Computed values

crystal; symmetry; functional; result
PdBa₂Si; R3m, rhombohedral; r²SCAN+rVV10; unit cell volume (hexagonal axes, Z = 3) 446.8 Å³
Nb₄CN₂; I4/mmm, tetragonal; GGA-PBEsol; "unit cell volume 166.8 Å³; number of formula units Z 2"
Ga₂Y₄SiSb; Cmcm, orthorhombic; r²SCAN; "unit cell volume 798.1 Å³; number of atoms in the cell 32; volume per atom 24.94 Å³"
CrW₂Ta₂Zr; C2/m, monoclinic; PET-OMat-S (machine-learned potential); "unit cell volume 209.7 Å³; number of atoms in the cell 12"
HfBi₂CdO₆; R3, rhombohedral; r²SCAN; "unit cell volume (hexagonal axes) 441.7 Å³; number of atoms in the cell 30"
HgBa₂O₃; R3̄m, rhombohedral; r²SCAN; "unit cell volume (hexagonal axes) 408.6 Å³; number of formula units Z 3"
Ti₄Hf₄C₅; C2/m, monoclinic; GGA-PBEsol; unit cell volume (Z = 2) 350.2 Å³
PtF3; R-3; GGA-PBE; "unit cell volume (hexagonal axes) 349.4 Å³; number of atoms in the cell 24"